Cu4S3Tl [P4/mmm] by r2SCAN => conventional cell volume 140.0 Å³, number of atoms in the cell 8
MnMoSe3Te [Pm] by rev-vdW-DF2 => conventional cell volume 127.2 Å³, number of atoms in the cell 6
Pd4Sc5Sn [P4/mmm] by r2SCAN => conventional cell volume (Z = 1) 188.4 Å³
layered CoLiO2 [R-3m] by r2SCAN => conventional cell volume (hexagonal axes) 95.58 Å³, number of formula units Z 3, volume per atom 7.965 Å³
cubic KO3Ta by r2SCANh => conventional cell volume (5 atoms) 63.10 Å³
Cl4CsH2Rb [I422] by PET-MAD-S 1.6 (machine-learned potential) => conventional cell volume 453.4 Å³, number of formula units Z 2, volume per atom 28.34 Å³
Ba3S2Se2Sr3Te2 [P2/m] by PBEsol => conventional cell volume 406.5 Å³, number of formula units Z 1
S2Ta [Cm] by rev-vdW-DF2 => conventional cell volume 228.6 Å³, number of atoms in the cell 12